Calculated properties

We ran r2SCAN on Y2IrO6 (P2_12_12_1) and found that its volume of the conventional unit cell (Z = 4) is 470.9 Å³.
We ran r2SCAN on ThMgAl44Si14 (P4) and found that its unit cell volume is 954.0 Å³, its number of atoms in the cell is 60 and its volume per atom is 15.90 Å³.
When Sn2S3Se (P3m1) is calculated with PBE+D3(BJ), the unit cell volume is 280.1 Å³, the number of formula units Z is 2 and the volume per atom is 23.34 Å³.
When Tl4In4(BH4)I7 (Pm) is calculated with r2SCAN+rVV10, the cell volume V is 590.8 Å³, the number of atoms in the cell is 20 and the volume per atom is 29.54 Å³.
We ran SevenNet-0 (machine-learned potential) on PbAl2ZrO6 (R32) and found that its cell volume (hexagonal axes) is 321.2 Å³ and its number of formula units Z is 3.
When Cu3BiSe4 (I-42m) is calculated with r2SCAN, the volume of the unit cell (16 atoms) is 373.8 Å³.
When orthorhombic tridymite (SiO2) (C2221) is calculated with PBE, the volume of the unit cell is 375.8 Å³, the number of atoms in the cell is 24 and the volume per atom is 15.66 Å³.
When YGaAl2N4 (C2/m) is calculated with PET-MAD-S 1.6 (machine-learned potential), the unit cell volume is 162.3 Å³, the number of formula units Z is 2 and the volume per atom is 10.14 Å³.
When Na2FeF6 (I4/mmm) is calculated with r2SCAN+U, the conventional cell volume is 222.8 Å³, the number of formula units Z is 2 and the volume per atom is 12.38 Å³.
When HgMg2TeSSe (Pm) is calculated with MACE-MPA-0 (machine-learned potential), the unit cell volume (Z = 2) is 354.3 Å³.
When PdSnSe2 (Pmn2_1) is calculated with r2SCAN, the unit cell volume is 176.4 Å³, the number of atoms in the cell is 8 and the volume per atom is 22.05 Å³.
When MgAl2GeN4 (I-42m) is calculated with HSE06, the volume of the conventional unit cell (Z = 2) is 176.0 Å³.
We ran PBE on NaLiLa2Se4 (P4/mmm) and found that its unit-cell volume (8 atoms) is 219.9 Å³.
When CuAgSn (R-3m) is calculated with PBEsol, the unit cell volume (hexagonal axes) is 338.4 Å³, the number of formula units Z is 6 and the volume per atom is 18.80 Å³.
We ran HSE06 on Sc5AlN6 (P2/m) and found that its cell volume V is 129.9 Å³ and its number of formula units Z is 1.
When VW3Ir4 (Imm2) is calculated with r2SCAN, the cell volume V is 236.0 Å³ and the number of formula units Z is 2.
When TaNb2CN2 (Imm2) is calculated with PET-MAD-S 1.6 (machine-learned potential), the volume of the unit cell is 132.3 Å³ and the number of atoms in the cell is 12.
We ran PET-MAD-S 1.6 (machine-learned potential) on KTlCl2 (P-3m1) and found that its conventional cell volume is 129.1 Å³, its number of atoms in the cell is 4 and its volume per atom is 32.28 Å³.
When Na7H5O (Cmcm) is calculated with r2SCAN, the conventional cell volume (Z = 4) is 726.4 Å³.
We ran MACE-MPA-0 (machine-learned potential) on TaPt (Amm2) and found that its volume of the unit cell (12 atoms) is 200.1 Å³.
We ran SevenNet-0+D3(BJ) (machine-learned potential) on LuScGe2O7 (C2) and found that its cell volume V (22 atoms) is 286.0 Å³ and its volume per atom is 13.00 Å³.
We ran rVV10 on Cu2Br3Cl (Pm) and found that its cell volume is 148.1 Å³ and its number of formula units Z is 1.
When Hg5Se4Te (Immm) is calculated with r2SCAN, the conventional cell volume is 494.5 Å³ and the number of atoms in the cell is 20.
When Cr3Ge (Pm-3m) is calculated with SevenNet-0 (machine-learned potential), the unit cell volume (Z = 1) is 48.75 Å³ and the volume per atom is 12.19 Å³.